crystal & symmetry & theory & result \\
\hline
Hf3FeCo2 & P4/mmm & PBEsol & unit cell volume (Z = 1) 89.69 Å³; volume per atom 14.95 Å³ \\
TaN2 & Cmcm & r²SCAN & cell volume V (Z = 48) 1996 Å³; volume per atom 13.86 Å³ \\
SrCaB4C4 & P4/mcc & PET-OMAD-S (machine-learned potential) & unit cell volume 220.1 Å³; number of atoms in the cell 20; volume per atom 11.01 Å³ \\
PdPt3Ge4 & Pm & r²SCAN & conventional cell volume (8 atoms) 130.9 Å³ \\
BaSrTi2O6 & P4/mmm & PBEsol & unit cell volume 122.4 Å³; number of atoms in the cell 10; volume per atom 12.24 Å³ \\
PtNi5 & Cmmm & HSEsol & conventional cell volume (12 atoms) 140.4 Å³; volume per atom 11.70 Å³ \\
YCoF6 & R-3 & PBEsol & cell volume V (hexagonal axes, Z = 3) 368.9 Å³ \\
BaZn2AlGe & I4mm & PBEsol & unit-cell volume (10 atoms) 212.5 Å³; volume per atom 21.25 Å³ \\
YbMn2Si2 & I4/mmm & r²SCAN & conventional cell volume (Z = 2) 167.2 Å³; volume per atom 16.72 Å³ \\
Mg4Zn3Ga & R-3m & r²SCAN & unit cell volume (hexagonal axes, Z = 3) 424.3 Å³; volume per atom 17.68 Å³ \\
GeSb3 & R-3m & r²SCAN+SOC & volume of the unit cell (hexagonal axes, 24 atoms) 696.3 Å³ \\
C18H15IF3NO & P1 & LDA & volume of the unit cell (Z = 1) 383.5 Å³ \\
CaBeSiO4 & I-4 & r²SCAN & volume of the unit cell (Z = 2) 160.6 Å³; volume per atom 11.47 Å³ \\
SrScAg2Ga2 & P-3m1 & r²SCAN & volume of the unit cell (6 atoms) 132.9 Å³ \\
LaAlO3 & P3m1 & LDA & unit cell volume (5 atoms) 63.89 Å³; volume per atom 12.78 Å³ \\
CaLuIr2 & Fm-3m & PBE & volume of the conventional unit cell (Z = 4) 307.5 Å³ \\